Computed values

Q: What does r2SCAN+U give for the (111) surface of CuTiO3 in P-1 (on: cation)?
A: The energy of adsorption of H2O at a metal or metalloid ion site is -0.86 eV, the energy of adsorption of NH3 at a metal or metalloid ion site is -1.25 eV and the adsorption energy difference (H2O minus NH3) at a metal or metalloid cation site is 0.39 eV.

Q: What does r2SCAN with spin–orbit coupling give for Ga1 Mg1 N1 O1 in Pca21?
A: The valence-band spin splitting Δ_v is 0.00 meV and the CB spin splitting is 0.00 meV.

Task: estimate the DFT (r2SCAN) result for Sc2Ru5InSi2 in P4/mbm.
Answer: Im ε_inter at ħω = 0.5 eV 45, Im ε_inter at ħω = 0.75 eV 23, Im ε_inter at ħω = 1 eV 23, Im ε_inter at ħω = 1.25 eV 16, Im ε_inter at ħω = 1.5 eV 12 and Im ε_inter at ħω = 2 eV 15

Task: estimate the PBEsol+DMFT result for the Mo10 Ta1(110) surface in C2/m (4.1 Å thick).
Answer: largest local d moment surviving at long times in the paramagnet 0.153 μ_B, largest instantaneous d-shell magnetic moment 1.795 μ_B and quasiparticle mass renormalisation 1.126

Task: estimate the r2SCAN+rVV10 result for C3H8AgN5S3 in C2/c.
Answer: Bader volume averaged over Ag sites 21.7 Å^3, Bader volume averaged over C sites 7.8 Å^3, Bader volume averaged over N sites 17.3 Å^3, Bader volume averaged over H sites 3.0 Å^3 and Bader volume averaged over S sites 26.1 Å^3

In the lab, undoped Sr3Ti2O7 (layered perovskite, I4/mmm) shows a band gap of 3.2 eV.
Task: estimate the GW (G₀W₀@HSE06) result for a Mn_Ti center in Ruddlesden–Popper Sr3Ti2O7 in I4/mmm (1 in every 8 substituted).
Answer: calculated maximum gap around the Fermi energy 3.592 eV and calculated HOMO-LUMO gap 3.592 eV

Q: What does DFT (r2SCAN) give for Ag1 Al2 La1 Zn1 in I-4m2?
A: The Al quadrupolar coupling constant C_Q (absolute value) is 1.28 MHz and the max. NQR freq. (Al) is 0.362 MHz.

Q: What does r2SCAN+U+rVV10 give for Fe3(PO4)(OH)6·3H2O in C2?
A: The crystal density is 2.71 g cm⁻³ and the energy relative to competing phases is 33 meV/atom.